| Crystal | Symmetry | System | Functional | Remark | Result |
|---|---|---|---|---|---|
| ScInSnCl<sub>6</sub> | P312 | - | r2SCAN+rVV10 | - | hole effective mass in the ab plane 1.2 m_e; m*<sub>h</sub>,∥c 4.0 m_e |
| barium pentatitanate | P2<sub>1</sub>/c | - | HSE06 | - | computed direct band gap 4.29 eV; computed band-gap energy (incl. SOC) 4.28 eV |
| LaSc2Al3 | - | (110) film, about 12 Å thick (on the ordered crystal's own axes), with In for the outermost Al | r²SCAN | - | computed E<sub>gap</sub> 0.0 eV |
| La2Ni4SnP3 | P-4m2 | - | r²SCAN | - | plasma frequency 3.62 eV; rms band velocity at the Fermi level 3.75 ×10⁵ m/s; ρλ 15.2 ×10⁻¹⁶ Ω m²; smallest intraband plasma frequency 2.62 eV; largest principal plasma frequency 4.03 eV; ρλ along the most favorable axis 12.4 ×10⁻¹⁶ Ω m² |
| beta-magnesium molybdate | - | Tb atom occupying a Mg lattice site, Wyckoff position 4i (0.2, 0, 0.36) | HSE06 | further charges may be stable; 4f levels left out | (+/0) defect level above the top of the valence band 4.38 eV; (+/0) defect level below the bottom of the conduction band 0.82 eV |
| Zr2N | I41/amd | +3% biaxial strain in the (001) plane | HSEsol | - | atomic volume 17 A^3/atom |
| CaNiGe | C2/m | - | r²SCAN | - | CIE L* 74; CIELAB a* 4; b* coordinate in CIELAB colour space 8; C* (CIELAB color) 9 |
| BaAg<sub>2</sub>NpBr<sub>8</sub> | P-1 | - | r2SCAN+rVV10 | - | hole effective mass at 6° from the c axis 2.3 m_e; hole mass 5° off the (010) normal 3.7 m_e; m* of holes at 3° from the a-axis 21 m_e |
| Nb3WAl2B2 | P3m1 | - | PET-OMat-S (machine-learned potential) | - | heat of formation -0.4 eV atom⁻¹ |
| IrCuZn | C2/m | - | r²SCAN | - | heat of formation -0.1 eV atom⁻¹ |
| PbNi(SeO3)2 | Cmc21 | at 300 K | r2SCAN+U | - | phonon frequency at which cumulative κ<sub>lat</sub> reaches 50% of the total 44 cm⁻¹; phonon frequency at which cumulative κ<sub>lat</sub> reaches 90% of the total 224 cm⁻¹ |
| Mg<sub>4</sub>RhCu<sub>3</sub> | P4/mmm | neutral Mg-on-Cu antisite (site 3 of 3), 32-atom supercell | PBEsol | - | N(E) within ~0.4 eV of E<sub>F</sub> 0.396 states/eV per atom |